DFT results

When hexagonal LaCmCl₆ (P6̄) is calculated with r²SCAN+rVV10, the unit cell volume (8 atoms) is 203.6 Å³. We ran r2SCAN on trigonal SrGeV₂O₈ (P3̄) and found that its unit cell volume is 162.6 Å³ and its number of formula units Z is 1. When orthorhombic AlIn₃Sb₄ (Pmm2) is calculated with r²SCANh, the unit cell volume is 266.6 Å³ and the number of atoms in the cell is 8. We ran r2SCAN on cubic AlFeMnTa (F4̄3m) and found that its cell volume V is 229.1 Å³, its number of atoms in the cell is 16 and its volume per atom is 14.32 Å³. When trigonal VHf₃C₂N₂ (P3m1) is calculated with PET-OMAD-S (machine-learned potential), the cell volume is 90.87 Å³ and the number of atoms in the cell is 8. When monoclinic NaP₂TeO₈ (C2/m) is calculated with r2SCAN, the conventional cell volume is 319.2 Å³ and the number of atoms in the cell is 24. When orthorhombic MnMo₃ (Cmmm) is calculated with r2SCAN, the volume of the unit cell is 121.0 Å³, the number of atoms in the cell is 8 and the volume per atom is 15.12 Å³. We ran r²SCAN+D3(BJ)-ATM on LaTe (I4/mmm) and found that its unit-cell volume (4 atoms) is 135.2 Å³ and its volume per atom is 33.79 Å³.